First-principles data

Formula, Space group, Theory, PDOS(E_F) of lanthanum 5d orbitals per eV per atom of La, PDOS(E_F) of lanthanum 4f orbitals per eV per atom of La, PDOS(E_F) of nitrogen 2p orbitals per eV per atom of N, PDOS(E_F) of selenium 4p orbitals per eV per atom of Se, PDOS(E_F) of sulfur 3p orbitals per eV per atom of S
La6N2Se3S, C2/m, DFT-r2SCAN, 0.62, 0.11, 0.054, 0.062, 0.050